Ba2Hf7O16 (R-3), T = 600 K by DFT (r2SCAN) → third- to second-order force ratio F_3/F_2 in percent at classical thermal displacements 19, four-phonon percentage of the total scattering rate of heat-carrying phonons 15, coherences' conductivity κ_C as a percentage of total lattice thermal conductivity 33
hcp Al (P63/mmc), T = 300 K by DFT (r2SCAN) → third- to second-order force ratio F_3/F_2 in percent at classical thermal displacements 21, four-phonon percentage of the total scattering rate of heat-carrying phonons 12, coherences' conductivity κ_C as a percentage of total lattice thermal conductivity 1
Na2Pd3O4 (Immm), at 600 K by DFT (r2SCAN) → third- to second-order force ratio F_3/F_2 in percent at classical thermal displacements 23, four-phonon percentage of the total scattering rate of heat-carrying phonons 15, coherences' conductivity κ_C as a percentage of total lattice thermal conductivity 3
MgHgS2 (P-4m2), T = 300 K by DFT (r2SCAN) → third- to second-order force ratio F_3/F_2 in percent at classical thermal displacements 24, four-phonon percentage of the total scattering rate of heat-carrying phonons 32, coherences' conductivity κ_C as a percentage of total lattice thermal conductivity 4
KLaP4O12 (P21), T = 300 K by DFT (r2SCAN) → third- to second-order force ratio F_3/F_2 in percent at classical thermal displacements 13
MgZnTe2 (Pna21), at 300 K by r2SCAN+rVV10 → third- to second-order force ratio F_3/F_2 in percent at classical thermal displacements 23, four-phonon percentage of the total scattering rate of heat-carrying phonons 19, coherences' conductivity κ_C as a percentage of total lattice thermal conductivity 1
Tb2NiMnO6 (P21/c), T = 600 K by r2SCAN+U → third- to second-order force ratio F_3/F_2 in percent at classical thermal displacements 20, four-phonon percentage of the total scattering rate of heat-carrying phonons 10, coherences' conductivity κ_C as a percentage of total lattice thermal conductivity 15
CaZr2TeO8 (Cmmm), at 600 K by DFT (r2SCAN) → third- to second-order force ratio F_3/F_2 in percent at classical thermal displacements 19, four-phonon percentage of the total scattering rate of heat-carrying phonons 17, coherences' conductivity κ_C as a percentage of total lattice thermal conductivity 12
Ba4Te3Se (Pmmm), T = 600 K by r2SCAN+rVV10 → third- to second-order force ratio F_3/F_2 in percent at classical thermal displacements 29, four-phonon percentage of the total scattering rate of heat-carrying phonons 23, coherences' conductivity κ_C as a percentage of total lattice thermal conductivity 10
thortveitite-type In2Si2O7, T = 600 K by DFT (r2SCAN) → third- to second-order force ratio F_3/F_2 in percent at classical thermal displacements 19, four-phonon percentage of the total scattering rate of heat-carrying phonons 17, coherences' conductivity κ_C as a percentage of total lattice thermal conductivity 11
Ba2SiSe2S2 (P21/m), T = 300 K by r2SCAN+rVV10 → third- to second-order force ratio F_3/F_2 in percent at classical thermal displacements 18, four-phonon percentage of the total scattering rate of heat-carrying phonons 28, coherences' conductivity κ_C as a percentage of total lattice thermal conductivity 29
La3MnInS7 (P63), T = 300 K by DFT (r2SCAN) → third- to second-order force ratio F_3/F_2 in percent at classical thermal displacements 19, four-phonon percentage of the total scattering rate of heat-carrying phonons 5, coherences' conductivity κ_C as a percentage of total lattice thermal conductivity 16
Cs2Li2ThTe4 (C2/m), T = 300 K by r2SCAN+rVV10 → third- to second-order force ratio F_3/F_2 in percent at classical thermal displacements 24, four-phonon percentage of the total scattering rate of heat-carrying phonons 11, coherences' conductivity κ_C as a percentage of total lattice thermal conductivity 5
tetragonal BiOCl (P4/nmm), T = 600 K by r2SCAN+rVV10 → third- to second-order force ratio F_3/F_2 in percent at classical thermal displacements 20, four-phonon percentage of the total scattering rate of heat-carrying phonons 16, coherences' conductivity κ_C as a percentage of total lattice thermal conductivity 10
MgZnSeS (P3m1), at 300 K by DFT (r2SCAN) → third- to second-order force ratio F_3/F_2 in percent at classical thermal displacements 22, four-phonon percentage of the total scattering rate of heat-carrying phonons 15, coherences' conductivity κ_C as a percentage of total lattice thermal conductivity 1
BaY2O4 (Fd-3m), T = 300 K by DFT (r2SCAN) → third- to second-order force ratio F_3/F_2 in percent at classical thermal displacements 15, four-phonon percentage of the total scattering rate of heat-carrying phonons 3, coherences' conductivity κ_C as a percentage of total lattice thermal conductivity 6
Y2MnSe4 (Fd-3m), at 600 K by r2SCAN+rVV10 → third- to second-order force ratio F_3/F_2 in percent at classical thermal displacements 28, four-phonon percentage of the total scattering rate of heat-carrying phonons 17, coherences' conductivity κ_C as a percentage of total lattice thermal conductivity 11
Sr2Ni(SeO3)3 (P-1), at 300 K by r2SCAN+U → third- to second-order force ratio F_3/F_2 in percent at classical thermal displacements 16, four-phonon percentage of the total scattering rate of heat-carrying phonons 18, coherences' conductivity κ_C as a percentage of total lattice thermal conductivity 30
pilsenite (Bi4Te3), T = 300 K by r2SCAN+rVV10 → third- to second-order force ratio F_3/F_2 in percent at classical thermal displacements 21, coherences' conductivity κ_C as a percentage of total lattice thermal conductivity 7
Ba4In2Te2S5 (P4/mbm), T = 600 K by r2SCAN+rVV10 → third- to second-order force ratio F_3/F_2 in percent at classical thermal displacements 28, four-phonon percentage of the total scattering rate of heat-carrying phonons 12, coherences' conductivity κ_C as a percentage of total lattice thermal conductivity 20
MnAlCr2Se6 (R3), T = 600 K by DFT (r2SCAN) → third- to second-order force ratio F_3/F_2 in percent at classical thermal displacements 27, four-phonon percentage of the total scattering rate of heat-carrying phonons 8, coherences' conductivity κ_C as a percentage of total lattice thermal conductivity 12
SiO2 (I-42d), at 600 K by DFT (r2SCAN) → third- to second-order force ratio F_3/F_2 in percent at classical thermal displacements 17
Li3VO4 (Pmn21), T = 300 K by DFT (r2SCAN) → third- to second-order force ratio F_3/F_2 in percent at classical thermal displacements 18, four-phonon percentage of the total scattering rate of heat-carrying phonons 7, coherences' conductivity κ_C as a percentage of total lattice thermal conductivity 3
CuCo2(AsO4)2 (P-1), T = 300 K by r2SCAN+U → third- to second-order force ratio F_3/F_2 in percent at classical thermal displacements 16, four-phonon percentage of the total scattering rate of heat-carrying phonons 7, coherences' conductivity κ_C as a percentage of total lattice thermal conductivity 4
MgBeSe2 (I-42d), T = 600 K by DFT (r2SCAN) → third- to second-order force ratio F_3/F_2 in percent at classical thermal displacements 26, four-phonon percentage of the total scattering rate of heat-carrying phonons 14, coherences' conductivity κ_C as a percentage of total lattice thermal conductivity 2
LaGaOSe2 (Pca21), T = 300 K by DFT (r2SCAN) → third- to second-order force ratio F_3/F_2 in percent at classical thermal displacements 17, four-phonon percentage of the total scattering rate of heat-carrying phonons 6, coherences' conductivity κ_C as a percentage of total lattice thermal conductivity 4
BSeF (R3m), T = 300 K by r2SCAN+rVV10 → third- to second-order force ratio F_3/F_2 in percent at classical thermal displacements 15
PtIn8O8 (Fm-3m), T = 600 K by DFT (r2SCAN) → third- to second-order force ratio F_3/F_2 in percent at classical thermal displacements 25, four-phonon percentage of the total scattering rate of heat-carrying phonons 9, coherences' conductivity κ_C as a percentage of total lattice thermal conductivity 9
SiAsS (P-1), at 600 K by r2SCAN+rVV10 → third- to second-order force ratio F_3/F_2 in percent at classical thermal displacements 21, four-phonon percentage of the total scattering rate of heat-carrying phonons 19, coherences' conductivity κ_C as a percentage of total lattice thermal conductivity 2
C15 NbCr2 (Fd-3m), T = 300 K by DFT (r2SCAN) → third- to second-order force ratio F_3/F_2 in percent at classical thermal displacements 9, four-phonon percentage of the total scattering rate of heat-carrying phonons 4, coherences' conductivity κ_C as a percentage of total lattice thermal conductivity 1
antifluorite K2O (Fm-3m), at 300 K by DFT (r2SCAN) → third- to second-order force ratio F_3/F_2 in percent at classical thermal displacements 24, four-phonon percentage of the total scattering rate of heat-carrying phonons 15, coherences' conductivity κ_C as a percentage of total lattice thermal conductivity 7
delta-Pd2Al3, T = 300 K by DFT (r2SCAN) → third- to second-order force ratio F_3/F_2 in percent at classical thermal displacements 18, four-phonon percentage of the total scattering rate of heat-carrying phonons 4, coherences' conductivity κ_C as a percentage of total lattice thermal conductivity 1